Calculated properties

With constrained RPA (on PBEsol's bands without spin), we obtain for TlCu(SO₄)(OH) (P2₁/m, no. 11) a ratio of the cost of moving an electron between two ions to its orbitals' spread by hopping of 5.32, a ratio U/W of the frontier d bands by constrained RPA of 6.08 and a repulsion U in the frontier d bands by constrained RPA of 3.2 eV.